| Crystal | Symmetry | Method | Result |
|---|---|---|---|
| KHTa2O6 | R3 | SevenNet-l3i5 (machine-learned potential) | conventional cell volume (hexagonal axes) 445.3 Å³; number of formula units Z 3; volume per atom 14.84 Å³ |
| tetragonal FeMnAs | P4/nmm | DFT-r2SCAN | conventional cell volume (6 atoms) 87.96 Å³; volume per atom 14.66 Å³ |
| AgSrAs | P-6m2 | DFT-PBEsol | conventional cell volume (3 atoms) 73.53 Å³ |
| Cu6SnWS8 | F-43m | DFT-r2SCAN | conventional cell volume (Z = 4) 1262 Å³ |